Simulation summary

formula & space group & functional & result \\
\hline
wurtzite CdS & - & DFT (PBEsol) & conventional cell volume 99.27 Å³; number of atoms in the cell 4 \\
NdCd & Pm-3m & LAK & conventional cell volume (2 atoms) 65.98 Å³ \\
SrLiSn & No. 187 & HSE03 & conventional cell volume 85.73 Å³; number of formula units Z 1 \\
Ba$_2$LaWO$_6$ & No. 128 & r2SCAN meta-GGA & conventional cell volume (Z = 2) 320.2 Å³ \\
ordered Mg$_{0.5}$Cd$_{0.25}$Zn$_{0.25}$S & No. 31 & r2SCAN meta-GGA & conventional cell volume 360.0 Å³; number of atoms in the cell 16 \\
In$_3$Al$_2$As$_3$Sb$_2$ & No. 160 & DFT (PBE) & conventional cell volume (hexagonal axes) 893.9 Å³; number of formula units Z 3 \\
Ti$_4$In$_3$ & No. 191 & optB88-vdW & conventional cell volume (7 atoms) 134.1 Å³ \\
Rh$_2$Cu$_2$Zn & No. 166 & r2SCAN meta-GGA & conventional cell volume (hexagonal axes, 15 atoms) 193.6 Å³ \\
AlBN$_2$ & No. 160 & PET-OMat-S (machine-learned potential) & conventional cell volume (hexagonal axes, 12 atoms) 100.1 Å³ \\
Te₂BiAsCl₂ & Cm & HSE06+D3(BJ) & conventional cell volume 683.8 Å³; number of atoms in the cell 24 \\
trirutile MgTa$_2$O$_6$ & - & DFT (PBEsol) & conventional cell volume 205.0 Å³; number of atoms in the cell 18 \\
La$_3$YBi$_4$ & No. 65 & vdW-DF2 & conventional cell volume 618.2 Å³; number of atoms in the cell 16 \\